First-principles data

Compound & Space group & System & Theory & Remark & Result \\
\hline
Sn$_{2}$S$_{3}$Se & C2/m & (001) in-plane biaxial strain of +2% & r2SCAN+D3(BJ) & - & calculated lowest direct band-gap energy E$_{dir}$ 1.241 eV \\
defect chalcopyrite MnGa$_{2}$S$_{4}$ & - & T = 300 K & r²SCAN & - & cubic anharmonicity of the forces at classical thermal amplitudes as a percentage of the harmonic term 19; % of heat-carrying phonon scattering from 4ph processes 9; percentage of lattice thermal conductivity from wave-like tunnelling 1 \\
YPS & P4/nmm & - & r²SCAN & - & Y 4d partial density of states at the Fermi level per eV per Y atom 0.019; P 3p partial density of states at the Fermi level per eV per P atom 0.15; S 3p partial density of states at the Fermi level per eV per S atom 0.013 \\
KCeNiS$_{3}$ & Cmcm & - & r2SCAN + spin-orbit coupling & - & total spin magnetisation (μ₀M_spin) 0.08 T \\
MnAsO$_{4}$ & P2$_{1}$/c & - & r2SCAN+U & - & electric field gradient V$_{zz}$ at As 2.27 ×10²¹ V/m²; As-site field-gradient asymmetry parameter 0.97; absolute value of eQV_zz/h at the arsenic nucleus 17.1 MHz; position of the highest-frequency peak in the arsenic NQR spectrum 9.78 MHz \\
Cc Ga2S3(010) on R-3m CuInO2(11-20) & - & - & r2SCAN+rVV10 with HSE06 band edges & - & valence band step from the substrate to the film 0.09 eV; conduction band step from the substrate to the film 1.38 eV \\
Sr$_{2}$FeO$_{3}$ & Immm & - & r2SCAN+U & - & energy above the convex hull 6 meV/atom; density 5.15 g/cm3 \\
BaLa$_{5}$P$_{6}$ & C2/m & - & r2SCAN+rVV10 & - & incompressibility 69 GPa \\
CsV$_{2}$SbO$_{8}$ & P2$_{1}$/c & - & r²SCAN & - & hydrostatic pressure coefficient of the energy gap 15.3 meV/GPa; calculated bandgap volume deformation potential α$_{V}$ -0.33 eV; calculated hydrostatic deformation potential of the lowest direct gap (dE/d ln V) -1.04 eV; inverse volume compressibility 21.4 GPa \\
CaAlO(BO3) & Ccc2 & (110) surface, ending in Ca over O and B, from the bulk band edges & HSE06 & - & E$_{vac}$ − E$_{CBM}$ 0.09 eV \\
Y4GePSe2 & P2/m & - & r²SCAN & - & ratio of absorption cross-section to particle volume for a small sphere suspended in water at wavelengths of 400 to 700 nm 13 μm²/μm³; ratio of absorption cross-section to particle volume for a small sphere suspended in water at wavelengths of 700 to 1350 nm 11 μm²/μm³ \\
SrGdAuTe$_{2}$Se & Cmcm & - & r2SCAN+rVV10 & - & gadolinium 5d occupation number per atom 2.0; gadolinium 4f occupation number per atom 7.1; occupied Gd 4f band centre relative to the VBM -5.57 eV; gold 5d occupation number per atom 9.7; occupied Au 5d band centre relative to the VBM -4.21 eV; tellurium 5s occupation number per atom 1.8 \\
KTlTeO$_{3}$ & P$\bar{3}$ & - & r²SCAN & - & potassium 3p occupation number per atom 6.0; occupied K 3p band centre relative to the VBM -12.14 eV; thallium 6s occupation number per atom 1.9; occupied Tl 6s band centre relative to the VBM -3.59 eV; thallium 6p occupation number per atom 0.6; occupied Tl 6p band centre relative to the VBM -2.52 eV \\
SrTiO3 & P4mm & - & r²SCAN & signs depend on the cell's orientation & SHG coefficient d$_{33}$ 11.8 pm/V; SHG coefficient d$_{31}$ 4.01 pm/V \\
Rh(111)/ML MoSi$_{2}$N$_{4}$ contact & - & - & r2SCAN+rVV10 with HSE06 band edges & this method failed a lab check: a barrier's change between two contacts, against spectra & Schottky barrier Φ$_{n}$ 0.771 eV; Schottky barrier Φ$_{p}$ 1.61 eV \\
LiLa4CoO8 & Cmmm & - & r2SCAN+U & - & hole effective mass along the b axis 3.7 m_e; m$_{h}$* along a 6.4 m_e; m$_{h}$* (∥ c) 14 m_e \\